Al₂GaCo₂Nd (space group Cmcm, no. 63) by PBE → cell volume V 398.4 Å³, number of formula units Z 4
HoO(NO<sub>3</sub>) (space group Pcca, no. 54) by r²SCAN+rVV10 → cell volume V (Z = 4) 267.8 Å³, volume per atom 11.16 Å³
CoNi<sub>2</sub>Sn<sub>6</sub> (space group I4/mmm, no. 139) by LDA → cell volume V (18 atoms) 346.1 Å³, volume per atom 19.23 Å³
La<sub>3</sub>YIn<sub>2</sub>Se<sub>3</sub>S<sub>3</sub> (space group Cm, no. 8) by r2SCAN → cell volume V 661.9 Å³, number of formula units Z 2
Ni<sub>2</sub>GaSb (space group Pmn2<sub>1</sub>, no. 31) by PBEsol → cell volume V (Z = 2) 117.9 Å³, volume per atom 14.74 Å³
Pt2CuZn (space group P4/mmm) by OFR2 → cell volume V (4 atoms) 54.64 Å³
Zn16Ge15BiSb31Te (space group P1) by HSEsol → cell volume V 1809 Å³, number of formula units Z 1
AgNi<sub>2</sub>AlTe<sub>4</sub> (space group I-42m, no. 121) by LDA → cell volume V 407.5 Å³, number of atoms in the cell 16
InGaAs2 (space group Cm) by r²SCAN+D4 → cell volume V 404.0 Å³, number of formula units Z 4
Ni<sub>2</sub>PtCu<sub>4</sub>Al<sub>3</sub> (space group P3m1, no. 156) by PBEsol → cell volume V (Z = 1) 137.3 Å³
GaTi<sub>4</sub>N<sub>3</sub> (space group P6<sub>3</sub>/mmc, no. 194) by r2SCAN → cell volume V 178.6 Å³, number of atoms in the cell 16
Sc<sub>5</sub>P<sub>4</sub>S (space group I4/mmm, no. 139) by PBEsol → cell volume V (20 atoms) 357.6 Å³
CsCuSe (space group Cmcm, no. 63) by PET-MAD-S 1.6 (machine-learned potential) → cell volume V (12 atoms) 441.8 Å³
Fe<sub>3</sub>Pd<sub>3</sub>Ni<sub>2</sub> (space group Pmmm, no. 47) by EAM (force field) → cell volume V (Z = 1) 102.8 Å³
Os (space group Cmcm, no. 63) by PBE → cell volume V 57.09 Å³, number of atoms in the cell 4, volume per atom 14.27 Å³
delafossite CuScO<sub>2</sub> (space group R-3m, no. 166) by LDA → cell volume V (hexagonal axes, Z = 3) 145.6 Å³, volume per atom 12.13 Å³
Sn<sub>2</sub>CSi (space group C2, no. 5) by PBEsol → cell volume V 318.9 Å³, number of formula units Z 4
silver subfluoride (Ag<sub>2</sub>F) (space group P-3m1, no. 164) by AM05 → cell volume V (3 atoms) 44.30 Å³, volume per atom 14.77 Å³
AlBN<sub>2</sub> (space group P3m1, no. 156) by PBEsol → cell volume V (Z = 1) 32.85 Å³
SnSiO<sub>4</sub> (space group Pmn2<sub>1</sub>, no. 31) by PET-MAD-S 1.6 (machine-learned potential) → cell volume V 118.5 Å³, number of formula units Z 2, volume per atom 9.877 Å³
tetragonal perovskite SrRuO<sub>3</sub> (space group I4/mcm, no. 140) by HSE12s → cell volume V 235.6 Å³, number of formula units Z 4, volume per atom 11.78 Å³
Li<sub>2</sub>NbBiO<sub>6</sub> (space group R3, no. 146) by MACE-MPA-0 (machine-learned potential) → cell volume V (hexagonal axes) 373.3 Å³, number of formula units Z 3
Li<sub>2</sub>KAgF<sub>4</sub> (space group I-4, no. 82) by PBE → cell volume V 226.9 Å³, number of formula units Z 2, volume per atom 14.18 Å³
CuAsSe (space group Pbcn) by r²SCAN+rVV10 → cell volume V (Z = 24) 1518 Å³
Cs<sub>2</sub>TeBr<sub>3</sub>Cl<sub>3</sub> (space group Fmm2, no. 42) by PBEsol → cell volume V (Z = 4) 1216 Å³, volume per atom 33.79 Å³
Ca3HfSnO7 (space group I4mm) by MACE-MPA-0 (machine-learned potential) → cell volume V 335.8 Å³, number of formula units Z 2
Na<sub>4</sub>CTe<sub>6</sub>O (space group P-62m, no. 189) by SevenNet-0 (machine-learned potential) (remark: doubtful: it relaxed to a cell whose proportions differ from the given one's by over 8%) → cell volume V 349.5 Å³, number of atoms in the cell 12
CaLaAlO<sub>4</sub> (space group I4mm, no. 107) by HSE06 → cell volume V 168.3 Å³, number of atoms in the cell 14, volume per atom 12.02 Å³
BSe (space group P-3m1, no. 164) by vdW-DF-cx → cell volume V (4 atoms) 65.32 Å³
fluorite-type CoSi<sub>2</sub> (space group Fm-3m, no. 225) by r²SCAN+D4 → cell volume V (Z = 4) 148.8 Å³, volume per atom 12.40 Å³
Ni<sub>2</sub>CuSn (space group Pmmn, no. 59) by mBEEF → cell volume V 102.1 Å³, number of formula units Z 2
perovskite MgGeO<sub>3</sub> (space group Pnma, no. 62) by PBEsol → cell volume V 185.1 Å³, number of formula units Z 4, volume per atom 9.253 Å³